First-principles data

r²SCAN + SOC gives electrons in gamma-BaAlF5 a largest ratio of power factor to scattering time at 300 K of 3.0 ×10¹⁰ W/(m K² s), a largest ratio of power factor to scattering time at 600 K of 8.0 ×10¹⁰ W/(m K² s) and a largest ratio of power factor to scattering time at 900 K of 13 ×10¹⁰ W/(m K² s).
r2SCAN meta-GGA gives orthorhombic ordered Ga0.5Al0.5Te in Pnma an E_f of -0.37 eV per atom.
HSE06 hybrid DFT predicts that monoclinic KCdFBrCl in Pm (Pm-ordered, unlike-pair fraction 43%) (remark: doubtful: it includes the strain energy of another functional's geometry) has an energy relative to the Pm ordering with 57% unlike pairs of 1.188 meV per atom.
HSE06 hybrid DFT predicts that Ba substituting for Sr in SrPd2Ga5 in Immm (1 in 4) (remark: doubtful: it includes the strain energy of another functional's geometry) has a substitution energy E_sub of -0.05 eV.
r²SCAN+rVV10 gives P31c Si3N4 (10-10) with a P63/mmc CuS (0001) overlayer a minimum interfacial distance of 2.00 angstrom and a dipole potential step across the interface of 0.0708 eV.
r²SCAN+rVV10 shifted to the HSE06 gap gives InAt in Cmcm a calculated optical absorption onset relative to Eg of 0.15 eV, a direct absorption onset at α = 10 μm⁻¹ of 2.01 eV, a direct contribution to the absorption coefficient at 589 nm of 14 per μm and an ideal solar cell efficiency for a 0.5 μm thick absorber with direct absorption only of 26.3 %.
r²SCAN+SOC gives trigonal TiSi2 in P3212 a mean density of states in a window of roughly ±0.4 eV centred on EF of 0.380 states/eV per atom.
r2SCAN meta-GGA predicts that monoclinic RbZn(HSeO3)2Cl in P2/c has a shear modulus of 12.8 GPa, a Young's modulus of 33.3 GPa, a negative ratio of transverse to axial strain of 0.30, a ρ of 3.55 g/cc, a hydrostatic bulk modulus of 24.2 GPa and a universal elastic anisotropy index of 1.9.